{"formula": "wurtzite InN", "sg": "P63mc", "xc": "PBEsol", "volume of the conventional unit cell (4 atoms) [Å³]": 62.00}
{"formula": "Co4Ta2O9", "sg": "P-3c1", "xc": "r2SCAN+U+rVV10", "volume of the unit cell (30 atoms) [Å³]": 325.5, "volume per atom [Å³]": 10.85}
{"formula": "orthorhombic Cs2InAsTe", "sg": "#57", "xc": "r2SCAN+rVV10", "unit cell volume [Å³]": 844.4, "number of atoms in the cell": 20}
{"formula": "tetragonal NbZr2TiN4", "sg": "#123", "xc": "PET-OMat-S (machine-learned potential)", "volume of the conventional unit cell (8 atoms) [Å³]": 90.39}
{"formula": "CsGeSbBr6", "sg": "P312", "xc": "PBEsol", "volume of the conventional unit cell (9 atoms) [Å³]": 359.8}
{"formula": "hexagonal CsOsCl3", "sg": "#194", "xc": "r2SCAN", "unit cell volume [Å³]": 276.1, "number of formula units Z": 2}
{"formula": "orthorhombic La3BiO4Br4", "sg": "#25", "xc": "r2SCAN+rVV10", "volume of the conventional unit cell [Å³]": 253.9, "number of formula units Z": 1}
{"formula": "monoclinic Al6SbP2As3", "sg": "#8", "xc": "PBE", "unit cell volume [Å³]": 566.1, "number of formula units Z": 2}
{"formula": "hexagonal ZrPtGa", "sg": "#189", "xc": "r2SCAN", "unit cell volume [Å³]": 158.3, "number of formula units Z": 3}
{"formula": "orthorhombic La2SnO5", "sg": "#55", "xc": "HISS", "cell volume V [Å³]": 214.1, "number of formula units Z": 2}
{"formula": "Ta2W", "sg": "Fmmm", "xc": "PBEsol", "volume of the conventional unit cell [Å³]": 202.6, "number of atoms in the cell": 12}
{"formula": "monoclinic ordered Rb0.5K0.5N2", "sg": "#12", "xc": "r2SCAN", "conventional cell volume [Å³]": 234.4, "number of atoms in the cell": 12, "volume per atom [Å³]": 19.54}
{"formula": "rhombohedral FrLuS2", "sg": "#166", "xc": "PBEsol", "unit cell volume (hexagonal axes, Z = 3) [Å³]": 329.3, "volume per atom [Å³]": 27.45}
{"formula": "Cr2Se3", "sg": "R-3", "xc": "PET-OMat-S (machine-learned potential)", "unit cell volume (hexagonal axes, 30 atoms) [Å³]": 619.1, "volume per atom [Å³]": 20.64}
{"formula": "orthorhombic SrCuO2", "sg": "#65", "xc": "MACE-MPA-0 (machine-learned potential)", "volume of the conventional unit cell [Å³]": 108.7, "number of atoms in the cell": 8, "volume per atom [Å³]": 13.59}
{"formula": "rhombohedral Mn2Fe5AuN7", "sg": "#160", "xc": "r2SCAN", "unit cell volume (hexagonal axes) [Å³]": 445.5, "number of formula units Z": 3}
{"formula": "tetragonal Cs2Mn4O9", "sg": "#122", "xc": "PBE+U", "cell volume V [Å³]": 1041, "number of formula units Z": 4}
{"formula": "RuNiAl2", "sg": "Fm-3m", "xc": "MS1", "unit cell volume [Å³]": 199.8, "number of atoms in the cell": 16}
{"formula": "monoclinic Mn2S3O8", "sg": "#15", "xc": "PBE+U", "volume of the conventional unit cell (Z = 4) [Å³]": 867.4}
{"formula": "cubic CoRu7", "sg": "#225", "xc": "r2SCAN+rVV10", "unit cell volume [Å³]": 418.0, "number of formula units Z": 4, "volume per atom [Å³]": 13.06}
{"formula": "orthorhombic Sn2CdO3", "sg": "#35", "xc": "PBE+D3(BJ)", "unit cell volume (24 atoms) [Å³]": 403.8}
{"formula": "Ba24Zr5WO36", "sg": "P-3", "xc": "r2SCAN", "volume of the unit cell (66 atoms) [Å³]": 1207, "volume per atom [Å³]": 18.29}
{"formula": "monoclinic K2SmTmTe4", "sg": "#10", "xc": "r2SCAN+rVV10", "unit cell volume [Å³]": 280.2, "number of formula units Z": 1}
{"formula": "cubic Zr3V3C", "sg": "#227", "xc": "PBEsol", "cell volume [Å³]": 1767, "number of formula units Z": 16}